## Ba2Pd4AgGe3 (P-4m2)
r2SCAN results
bulk resistivity times mean free path along the axis where the product is largest: 35.1 ×10⁻¹⁶ Ω m²

## copper gallium diselenide (110)/CaMg2Sb2(0001) heterostructure
r2SCAN+rVV10 with HSE06 band edges results
VBO (CuGaSe2 − CaMg2Sb2): -0.44 eV
CBO (CuGaSe2 − CaMg2Sb2): -0.25 eV

## SiSeS (Cmmm), Fe_Si
r2SCAN+rVV10 with HSE06 band edges results
remark: further charges may be stable
trap level Et − Ev (1+/0): 0.09 eV
trap depth Ec − Et (1+/0): 2.95 eV
trap level Et − Ev (0/1−): 1.06 eV
trap depth Ec − Et (0/1−): 1.98 eV
trap level Et − Ev (1−/2−): 2.97 eV
trap depth Ec − Et (1−/2−): 0.07 eV

## CsRb2AlF6 (R-3m)
r2SCAN results
atomic volume: 19.9 Å^3/atom

## Ba2V2O7 (P-1)
r2SCAN results
mean force-constant self-term for Ba: 91 N/m
mean force-constant self-term for V: 812 N/m
mean force-constant self-term for O: 236 N/m

## Cu4Au5Zn4 (I4/m)
r2SCAN results
shear modulus: 30.6 GPa
Young's modulus E: 85.5 GPa
lateral contraction ratio ν: 0.39
density ρ: 13.1 g/cm3
bulk modulus: 135 GPa
A^U: 1.7

## VNiGe (Pnma)
r2SCAN results
heat of formation: -0.40 eV atom⁻¹

## Ga3Al2BAs6 (P1)
HSE06 results
calculated widest band gap in the vicinity of the Fermi level: 1.027 eV
calculated occupied-unoccupied gap: 1.027 eV

## Al(OH)2Br·2H2O (C2/c), hole transport
r2SCAN with spin–orbit coupling results
remark: The holes are so heavy that they may hop rather than move in bands, which the calculation assumes
peak τ-scaled power factor σS²/τ at 300 K: 3.7 ×10¹⁰ W/(m K² s)
peak τ-scaled power factor σS²/τ at 600 K: 4.3 ×10¹⁰ W/(m K² s)
peak τ-scaled power factor σS²/τ at 900 K: 4.2 ×10¹⁰ W/(m K² s)

## KScSe4 (P4/nbm)
r2SCAN+rVV10 results
mean Bader charge on potassium atoms: 0.81 e
mean Bader charge on scandium atoms: 1.77 e
mean Bader charge on selenium atoms: -0.64 e

## FrZnNiF6 (Imma)
r2SCAN+U results
mean Bader charge on francium atoms: 0.96 e
mean Bader charge on zinc atoms: 1.56 e
mean Bader charge on nickel atoms: 1.75 e
mean Bader charge on fluorine atoms: -0.71 e

## La2Mn3RhP4 (P-4m2)
r2SCAN results
number of electrons in occupied 5d states per La atom: 2.2
number of electrons in occupied 4f states per La atom: 0.2
EF-referenced center of mass of the occupied La 4f partial DOS: -2.17 eV
number of electrons in occupied 3d states per Mn atom: 5.6
EF-referenced center of mass of the occupied Mn 3d partial DOS: -3.38 eV
number of electrons in occupied 4d states per Rh atom: 8.4

## Ba2CaF6 (Immm)
PBEsol results
Debye temperature from elastic constants: 299.0 K

## RbH2AsO4 (Fdd2)
r2SCAN results
heat of formation: -1.47 eV atom⁻¹

## CaZrO3 (P4mm)
r2SCAN results
shear modulus: 23.4 GPa
Young's modulus E: 66.1 GPa
lateral contraction ratio ν: 0.41
density ρ: 4.20 g/cm3
bulk modulus: 117 GPa
A^U: 26
lab value: CaZrO3 (Pnma): Young's modulus 180 GPa (ceramic), bulk modulus 154 GPa; CaZrO3 (perovskite type, Pnma): density 4.621 g/cm³ (X-ray cell volume)

## Pt2Ga (Pmma)
r2SCAN results
mean Bader charge on platinum atoms: -0.48 e
mean Bader charge on gallium atoms: 0.95 e

## AgCuAu2 (Pmm2)
PBEsol results
lowest zone-centre optic mode frequency (negative when imaginary): 58.41 1/cm
electron-phonon interaction constant lambda: 0.198
electron mean free path (EMFP) at 300 K: 27.50 nm

## CsNaPdBi2 (Cmcm)
r2SCAN+rVV10 results
conduction-band effective mass: 0.27 m_e

## LiCa7Pt24O48 (Cmmm)
r2SCAN results
density ρ: 10.12 g/cm3
energy relative to competing phases: -4 meV atom⁻¹
cohesive energy: 4.81 eV atom⁻¹
DOS at the Fermi level: 0.07 per eV per atom

## PbNi(SeO3)2 (Cmc21)
HSE06 results
calculated energy gap: 4.82 eV

## Sr4Sn5Ge2 (P2/m)
r2SCAN results
C_abs/V of a small sphere in water (400–700 nm): 14 μm²/μm³
C_abs/V of a small sphere in water (700–1350 nm): 8.9 μm²/μm³

## Zr2O(AsO4)2 (Cmce)
r2SCAN shifted to the HSE06 gap results
direct-transition absorption onset at α = 1 × 10⁴ cm⁻¹: 6.35 eV
calculated energy difference ΔE (absorption onset minus band gap): 0.15 eV
direct-transition absorption onset at α = 10 × 10⁴ cm⁻¹: 6.64 eV
α at 589 nm (direct transitions only): 0.00 per μm
ideal solar cell efficiency for a 0.5 μm thick absorber with direct absorption only: 0.0 %

## NaY(PO4)F (C2/m), interstitial H
r2SCAN with HSE06 band edges results
trap level Et − Ev (1+/1−): 4.74 eV
trap depth Ec − Et (1+/1−): 2.78 eV

## amorphous InGaZnO4, Li on Zn's site, mean over sites, Fermi level at the valence band's top, against bcc Li and hcp Zn
r2SCAN results
remark: the same calculation in HSE06 failed its lab check; a learned potential made the glass
defect formation energy E_f in the 0 charge state: 0.57 eV
defect formation energy E_f in the -1 charge state: 0.77 eV